AlSb / PBEsol / mean linear thermal expansion coefficient at 300 K 3.958 10⁻⁶/K / mean Grüneisen parameter at 300 K 0.497 / heat capacity at constant pressure at 300 K 45.64 J/(mol K) / entropy at 298.15 K 66.54 J/(mol K); vs measured: linear thermal expansion coefficient 4.88 10⁻⁶/K (zincblende), Grüneisen parameter 0.6 (high-temperature value, thermal expansion), heat capacity 46.4 J/(mol K) (298 K), standard entropy 63 J/(mol K) (zincblende, 298 K)